| crystal | symmetry | method | remark | magnetic moment [μB per formula unit] |
|---|---|---|---|---|
| SnPO$_3$Cl$_3$ | C2/m | r2SCAN | - | 0.00 |
| ZnScAsO | R$\bar{3}$m | HSE06+D3 | - | 0.00 |
| cadmium fluoride | P4$_2$/mnm | r²SCAN+rVV10 | - | 0.00 |
| TiCo$_2$Si | Fm$\bar{3}$m | r2SCAN | - | 2.0 |
| AgCs$_5$P$_2$ | P6$_3$/mmc | r2SCAN | - | 0.00 |
| Hf2TiNbO8 | P1 | r2SCAN | another spin order may be lower | 1.00 |
| NaFeCl4 | P21/c | r²SCAN+U+rVV10 | - | 0.00 |
| GaRuMnTa | F$\bar{4}$3m | HSE06 | other calculations of this phase find no net moment | 1.0 |
| YbZrF6 | Fm-3m | r2SCAN | - | 0.00 |
| YLa$_2$As$_2$ | P4/mbm | r²SCAN+rVV10 | - | 0.61 |
| Cr$_8$Mg$_3$AgF$_{48}$ | P$\bar{1}$ | r²SCAN+U+rVV10 | the magnetic order is undecided | 7.00 |
| CuCrS2 | R3m | PBE | other calculations of this phase find no net moment | 3.0 |
| BaGdCuO$_5$B | P4bm | r2SCAN | the magnetic order is undecided | 0.00 |
| rutile cobalt(II) fluoride | - | rSCAN | - | 0.00 |
| NbRhSrKO$_6$ | Fdd2 | r2SCAN | - | 1.0 |
| CuVBr$_2$F | P2/m | HSE03 | - | 0.00 |